DFT results

(010) WAlB MAB phase surface
functional: the study of adsorption in HSE06+D4 (starting from r²SCAN's structures)
E_ads(O) from HSE06+D4: -1.62 eV